SrB₂S₄ in P2₁/c, B vacancy, Wyck. 4e, frac. coords [0.47, 0.58, 0.57] by r²SCAN with HSE06 band edges (remark: further charges may be stable) → unpaired electrons (charge +1) 0.00, unpaired electrons (charge -1) 0.00, unpaired electrons (charge -2) 1, unpaired electrons (charge -3) 0.00
ordered Mg₀.₇₅Zn₀.₂₅O in P4/mmm, native Mg interstitial by r²SCAN with HSE06 band edges (remark: further charges may be stable) → unpaired electrons (charge +2) 0.00, unpaired electrons (charge +1) 1
Ge4Se9 in Pca21, F on Se's site, site 4a at 0.15 0.34 0.48 by r²SCAN+rVV10 with HSE06 band edges → unpaired electrons (charge +1) 0.00, unpaired electrons (charge 0) 1, unpaired electrons (charge -1) 0.00
HgBeTe₂ in I4̄2d, vanadium substitutional on Hg by r²SCAN+rVV10 with HSE06 band edges (remark: further charges may be stable) → unpaired electrons (charge +1) 2, unpaired electrons (charge 0) 3, unpaired electrons (charge -1) 4
CuGaOS in P2₁/c, Fe substitutional on Cu by r²SCAN with HSE06 band edges → unpaired electrons (charge +1) 4, unpaired electrons (charge 0) 3
MgS in F-43m, N on S's site by r²SCAN with HSE06 band edges (remark: further charges may be stable) → unpaired electrons (charge +2) 1, unpaired electrons (charge 0) 1, unpaired electrons (charge -1) 0.00
potassium tellurite in P3̄, native K interstitial by r²SCAN with HSE06 band edges → unpaired electrons (charge +1) 0.00, unpaired electrons (charge 0) 1
RhSF in P3m1, Ni substitutional on Rh by r²SCAN+rVV10 with HSE06 band edges (remark: further charges may be stable) → unpaired electrons (charge +1) 0.00, unpaired electrons (charge 0) 1, unpaired electrons (charge -1) 2
ZnTe in F-43m, Ti on Zn's site by r²SCAN+rVV10 with HSE06 band edges → unpaired electrons (charge +2) 0.00, unpaired electrons (charge +1) 1, unpaired electrons (charge 0) 2
thoreaulite (SnTa₂O₆), Ti substitutional on Ta by r²SCAN with HSE06 band edges (remark: further charges may be stable) → unpaired electrons (charge -1) 0.00, unpaired electrons (charge -2) 1
CdSnF₆ in R3̄, O substitutional on F by r²SCAN with HSE06 band edges → unpaired electrons (charge +1) 2, unpaired electrons (charge 0) 1, unpaired electrons (charge -1) 0.00
holmium arsenate in I4₁/amd, native O interstitial by r²SCAN with HSE06 band edges → unpaired electrons (charge +2) 0.00, unpaired electrons (charge +1) 1, unpaired electrons (charge 0) 0.00, unpaired electrons (charge -1) 1, unpaired electrons (charge -2) 0.00
BaHf(PO4)2 in C2/m, Al on Hf's site by r²SCAN with HSE06 band edges (remark: further charges may be stable) → unpaired electrons (charge 0) 1, unpaired electrons (charge -1) 0.00
Ca₃SbBO₃ in P6₃/mmc, C substitutional on Sb by r²SCAN with HSE06 band edges → unpaired electrons (charge +2) 3, unpaired electrons (charge +1) 2, unpaired electrons (charge 0) 1, unpaired electrons (charge -1) 0.00
pyrite-type platinum diarsenide, Pt vacancy by r²SCAN with HSE06 band edges (remark: further charges may be stable) → unpaired electrons (charge 0) 0.00, unpaired electrons (charge -1) 1, unpaired electrons (charge -3) 1, unpaired electrons (charge -4) 0.00
tetradymite (Bi₂Te₂S) in R3̄m, Te antisite on the Bi site by r²SCAN+rVV10 with HSE06 band edges (remark: further charges may be stable) → unpaired electrons (charge +1) 0.00, unpaired electrons (charge 0) 1
Si2(CN2)N2 in Aea2, Ru on C's site by r²SCAN with HSE06 band edges → unpaired electrons (charge +2) 0.00, unpaired electrons (charge +1) 1, unpaired electrons (charge 0) 0.00, unpaired electrons (charge -1) 1, unpaired electrons (charge -2) 0.00, unpaired electrons (charge -3) 1
Ba₂GeTe₂Se₂ in P2₁/m, N substitutional on Se by r²SCAN+rVV10 with HSE06 band edges (remark: further charges may be stable) → unpaired electrons (charge 0) 1, unpaired electrons (charge -1) 0.00
stannite CuZn₂InS₄, Zn antisite on the In site by r²SCAN with HSE06 band edges (remark: further charges may be stable) → unpaired electrons (charge 0) 1, unpaired electrons (charge -1) 0.00
orthorhombic scandium tungstate, native O interstitial by r²SCAN with HSE06 band edges (remark: further charges may be stable) → unpaired electrons (charge +1) 1, unpaired electrons (charge 0) 0.00, unpaired electrons (charge -2) 0.00
KSrF₃ in Pmmn, F vacancy, at (0.25, 0.75, 0.09) on the 2b Wyckoff position by r²SCAN with HSE06 band edges (remark: By its imaginary polar vibration the perfect crystal would distort at 0 K, and these numbers are for the undistorted form) → unpaired electrons (charge +1) 0.00, unpaired electrons (charge 0) 1, unpaired electrons (charge -1) 0.00
BaAgScS₃ in Pnma, Eu substitutional on Ag by r²SCAN with HSE06 band edges (remark: further charges may be stable) → unpaired electrons (charge +1) 7
spinel Y₂MgSe₄, Se vacancy by r²SCAN+rVV10 with HSE06 band edges (remark: further charges may be stable) → unpaired electrons (charge +2) 0.00, unpaired electrons (charge +1) 1, unpaired electrons (charge 0) 0.00
ordered Mg₀.₇₅Cd₀.₂₅Te in P4̄3m, Li substitutional on Cd by r²SCAN+rVV10 with HSE06 band edges (remark: further charges may be stable) → unpaired electrons (charge 0) 1, unpaired electrons (charge -1) 0.00
ordered BaZr₀.₅Ti₀.₅O₃ in Fm3̄m, La substitutional on Ba by r²SCAN with HSE06 band edges (remark: further charges may be stable) → unpaired electrons (charge +1) 0.00, unpaired electrons (charge 0) 1
beta-calcium nitride, Si substitutional on N by r²SCAN with HSE06 band edges → unpaired electrons (charge +1) 2, unpaired electrons (charge 0) 1, unpaired electrons (charge -1) 0.00
CuInSiS₄ in I4̄, Al substitutional on Si by r²SCAN with HSE06 band edges → unpaired electrons (charge 0) 1, unpaired electrons (charge -1) 0.00
Ca₃HfZr₂N₆ in C2/m, N vacancy, 4i site at (0.17, 0, 0.06) by r²SCAN with HSE06 band edges (remark: further charges may be stable) → unpaired electrons (charge +3) 0.00, unpaired electrons (charge +2) 1
zircon-type BVO, native O interstitial by r²SCAN with HSE06 band edges → unpaired electrons (charge +1) 1, unpaired electrons (charge 0) 0.00, unpaired electrons (charge -2) 0.00
LaV₂O₆(IO₃) in Pbcm, Zr substitutional on La by r²SCAN with HSE06 band edges → unpaired electrons (charge +1) 0.00, unpaired electrons (charge 0) 1
Mg₂Ti₃O₈ in P6₃mc, Mg antisite on the Ti site by r²SCAN with HSE06 band edges (remark: further charges may be stable) → unpaired electrons (charge 0) 2, unpaired electrons (charge -1) 1, unpaired electrons (charge -2) 0.00
NaCuTiS₃ in Pnma, Cu antisite on the Ti site by r²SCAN with HSE06 band edges → unpaired electrons (charge +1) 0.00, unpaired electrons (charge 0) 1, unpaired electrons (charge -2) 1